Computed values

Calculations on In_Hf in a-HfO₂ (arithmetic mean over sites) with DFT-HSE06 (remark: this method failed its lab check; a learned potential made the glass) yield an effective correlation energy U for charge state -2 of -0.90 eV.

With r2SCAN+rVV10, we obtain for Cs2CuCdBr5 [Cmc21] a mean Bader effective charge QB of Cs of 0.84 e, a mean Bader effective charge QB of Cu of 0.52 e, a mean Bader effective charge QB of Cd of 1.09 e and a mean Bader effective charge QB of Br of -0.66 e.

Calculations on Ho5Si3C [P63/mcm] with DFT-r2SCAN yield an average interband ε₂ between 800 and 2500 nm of 22.

With r2SCAN+SOC, we obtain for mobile electrons in CdAg₂SiTe₂Se₂ [#5] (remark: The undoped crystal's own electrons and holes change the coefficient by 10 μV/K or more up to 10¹⁸ per cm³ at 900 K, and the second set's often at heavier doping and lower temperature too. Those values hang on the gap, and on giving electrons and holes the same relaxation time. r2SCAN usually makes a gap too narrow. HSE06 gives these bands a gap of 1.18 eV) a thermopower S with 1e+18 carriers/cm³ at 600 K of -317 μV/K, a thermopower S with 1e+19 carriers/cm³ at 600 K of -144 μV/K and a thermopower S with 1e+20 carriers/cm³ at 600 K of -68 μV/K.

Calculations on the V_Si-S_Si associate in elemental silicon with DFT-r2SCAN yield a pairing energy (energy cost of separating the pair) for (S_Si-V_Si)⁺ from S_Si⁺ + V_Si⁰ of 2.45 eV, a pairing energy (energy cost of separating the pair) for (S_Si-V_Si)⁰ from S_Si⁺ + V_Si⁻ of 2.57 eV and a pairing energy (energy cost of separating the pair) for (S_Si-V_Si)⁻ from S_Si⁰ + V_Si⁻ of 2.34 eV.

Calculations on CuRb₃Br₅ [#72] with r2SCAN+rVV10 yield a convex hull distance ΔE_hull of 15 meV per atom, an atomisation energy per atom of 3.02 eV atom⁻¹ and a mass density of 3.94 g/cm³.

With DFT-r2SCAN, we obtain for Zn₂Ag₂Sr [#139] a distance between nearest zinc atoms of 2.51 Å, a NN Ag–Zn separation of 2.64 Å and a NN Sr–Ag separation of 3.40 Å.

With r2SCAN+SOC, we obtain for hole transport in BaGeS₂ [#14] a thermopower S with 1e+18 carriers/cm³ at 900 K of 704 μV/K, a thermopower S with 1e+19 carriers/cm³ at 900 K of 506 μV/K, a thermopower S with 1e+20 carriers/cm³ at 900 K of 310 μV/K and a thermopower S with 1e+21 carriers/cm³ at 900 K of 133 μV/K.